Simulation summary

We ran SOGGA on spinel Sn3N4 [Fd-3m] and found that its cell volume is 734.0 Å³ and its number of atoms in the cell is 56.